{"compound": "triclinic In2GaSe3", "space_group": "#1", "system": "nanosheet, 2 monolayers", "method": "PBE+D3(BJ)", "cleaving energy [J m⁻²]": 0.31}
{"compound": "orthorhombic HfWRe", "space_group": "#63", "method": "r²SCAN, from the Fermi surface", "direction-averaged plasma frequency [eV]": 3.79}
{"compound": "tetragonal EuAu2Ge2", "space_group": "#139", "method": "r²SCAN", "maximum magnetic moment on an individual atom [μ_B]": 6.83, "saturation magnetisation μ_0M_s [T]": 0.00, "Fermi-level spin polarization magnitude [%]": 0.0, "lowest energy among non-FM spin configurations, referenced to FM [meV per magnetic atom]": -8}
{"compound": "orthorhombic Rb2ZrS3", "space_group": "#63", "system": "gap: HSE06, wavelength: 589, thickness: 500", "method": "an independent-particle absorption spectrum (r²SCAN+rVV10, shifted to HSE06's gap)", "computed optical absorption edge minus bandgap [eV]": 0.03, "polarization-dependent absorption edge shift [eV]": 1.41, "absorption coefficient at 589 nm [per μm]": 0.00, "theoretical maximum solar cell efficiency for a film 500 nm thick [%]": 9.7, "589 nm refractive index": 2.23, "double refraction for 589 nm light": 0.254}